DFT results

| formula | space group | functional | bulk elastic modulus [GPa] |
|---|---|---|---|
| Ag3NiCoMnO6 | C2 | r²SCAN+U | 160 |
| TiNiCo$_{8}$Nb$_{2}$ | P3m1 | SevenNet-0 (machine-learned potential) | 194 |
| GaMg$_{2}$CuS$_{4}$ | I$\bar{4}$2m | r²SCAN+rVV10 | 72 |
| Ag2MnCr2S6 | C2/m | DFT (r2SCAN) | 45 |
| Ba8Sr6Ni | R-3 | DFT (r2SCAN) | 10 |
| ZnFeMg$_{2}$Ge$_{2}$ | P4/nmm | DFT (r2SCAN) | 75 |
| ZrSc$_{3}$C$_{2}$S$_{2}$ | P3m1 | DFT (r2SCAN) | 143 |
| Al$_{4}$Ag$_{3}$CuMg$_{4}$ | P2/m | DFT-PBEsol | 83 |
| CdZrMg | P4/nmm | DFT (r2SCAN) | 66 |
| PaLuO$_{4}$ | R$\bar{3}$m | DFT (r2SCAN) | 207 |
| Cu$_{2}$Zr | P6/mmm | DFT (r2SCAN) | 132 |
| TcCr$_{2}$O$_{6}$ | P4$_{2}$/mnm | r²SCAN+U | 233 |
| Pt$_{4}$RhTa$_{5}$ | P4/mmm | DFT (r2SCAN) | 265 |
| Ta$_{3}$Ba$_{7}$O$_{15}$ | P1 | DFT (r2SCAN) | 82 |
| Pt$_{2}$CoRh | R$\bar{3}$m | DFT-PBEsol | 270 |
| GaCoRhNb | I$\bar{4}$m2 | HISS | 236 |
| Al$_{2}$BaGeO$_{6}$ | C2/c | DFT (r2SCAN) | 51 |
| ZnPt$_{5}$Ta$_{4}$ | P4/mmm | DFT (r2SCAN) | 247 |
| C$_{8}$H$_{17}$NO$_{2}$ | P2$_{1}$ | r²SCAN+rVV10 | 17 |
| ThSrBr$_{6}$ | R$\bar{3}$ | PET-MAD-S 1.6 (machine-learned potential) | 12 |
| Zn$_{5}$HgS$_{3}$Se$_{3}$ | P3m1 | PET-OMat-S (machine-learned potential) | 58 |
| LuSc2InN4 | P2/m | MACE-MPA-0 (machine-learned potential) | 184 |
| PbCdSe2 | Pmmn | rev-vdW-DF2 | 26 |
| TiCoPd2 | P4/mmm | DFT (r2SCAN) | 186 |